Mn3O8P2 [P21/c] by r²SCAN+U -> conventional cell volume 314.1 Å³, number of formula units Z 2
S6Sc5Y [C2/m] by DFT (PBEsol) -> conventional cell volume 422.6 Å³, number of formula units Z 2
Mg5MnPt6 [Immm] by SevenNet-0 (machine-learned potential) (remark: not the ground state) -> conventional cell volume 376.5 Å³, number of atoms in the cell 24
ZnTiN2 [Pna21] by r²SCANh -> conventional cell volume (16 atoms) 190.6 Å³, volume per atom 11.91 Å³
BiKMg2Te [I4mm] by r²SCAN+rVV10 -> conventional cell volume 328.0 Å³, number of formula units Z 2, volume per atom 32.80 Å³
InAlAsSb [P3m1] by MACE-MPA-0 (machine-learned potential) -> conventional cell volume 118.7 Å³, number of formula units Z 1
N2ScY [P4/mmm] by r2SCAN meta-GGA -> conventional cell volume 52.68 Å³, number of formula units Z 1
Ag2MoO4 [Fd-3m] by r2SCAN meta-GGA -> conventional cell volume (56 atoms) 803.6 Å³
Si7Sn [Cm] by r²SCAN0 -> conventional cell volume 343.6 Å³, number of formula units Z 2
Ge5SSe2Te2 [R3m] by HISS (remark: doubtful: it relaxed to a cell whose proportions differ from the given one's by over 8%) -> conventional cell volume (hexagonal axes) 744.4 Å³, number of formula units Z 3
Se4SnTeTl2 [I4/mcm] by r²SCAN+rVV10 -> conventional cell volume 916.5 Å³, number of atoms in the cell 32
CdS3Zr [R-3c] by SCAN -> conventional cell volume (hexagonal axes, 30 atoms) 673.6 Å³
FeWO4Cl [P4/nmm] by r²SCAN+rVV10 -> conventional cell volume (14 atoms) 228.5 Å³
GeO2S2Sr2 [C2/m] by MACE-MPA-0 (machine-learned potential) -> conventional cell volume (Z = 2) 262.5 Å³
MgSeTe2Zn2 [Imm2] by DFT (PBEsol) -> conventional cell volume (Z = 2) 330.1 Å³, volume per atom 27.50 Å³
Mg6SbZn [Amm2] by r2SCAN meta-GGA -> conventional cell volume 345.4 Å³, number of atoms in the cell 16
Hg4CdSeTe4 [R3m] by DFT (PBEsol) -> conventional cell volume (hexagonal axes) 998.5 Å³, number of atoms in the cell 30
BaCuSi3Sr [Fmmm] by r2SCAN meta-GGA -> conventional cell volume 1152 Å³, number of atoms in the cell 48, volume per atom 24.01 Å³
Be2S4TeZn3 [R3m] by DFT (PBEsol) -> conventional cell volume (hexagonal axes, 30 atoms) 563.4 Å³
AlCaLaO4 [I4mm] by r2SCAN meta-GGA -> conventional cell volume (14 atoms) 169.1 Å³
NbPdGa [I4mm] by r2SCAN meta-GGA -> conventional cell volume (Z = 2) 93.01 Å³, volume per atom 15.50 Å³
C4NbSiTi2 [P3m1] by HSE06 hybrid DFT -> conventional cell volume 100.5 Å³, number of formula units Z 1
AlLuNiRe [F-43m] by DFT (PBE) -> conventional cell volume 255.3 Å³, number of atoms in the cell 16
fluorite-type AuGa2 by WC -> conventional cell volume 228.3 Å³, number of formula units Z 4, volume per atom 19.02 Å³
rhombohedral Sb2Te3 by optB86b-vdW -> conventional cell volume (hexagonal axes) 489.0 Å³, number of atoms in the cell 15
BaCdMoO6Sr [P21] by r²SCAN+rVV10 -> conventional cell volume (Z = 2) 278.8 Å³
AlInMg3S6 [R3m] by DFT-LDA -> conventional cell volume (hexagonal axes, 33 atoms) 706.2 Å³, volume per atom 21.40 Å³
CsO6PuTa [Imma] by r²SCAN+U -> conventional cell volume 616.7 Å³, number of atoms in the cell 36
BaGe2NiRh [I-4m2] by optB86b-vdW -> conventional cell volume 205.2 Å³, number of atoms in the cell 10
Co4Ni3Pt [P3m1] by r2SCAN meta-GGA -> conventional cell volume 91.78 Å³, number of formula units Z 1
InGaCdO4 [Cm] by MACE-MPA-0 (machine-learned potential) -> conventional cell volume (14 atoms) 186.3 Å³
Pd2InSe3 [P-3m1] by r2SCAN meta-GGA -> conventional cell volume (12 atoms) 254.2 Å³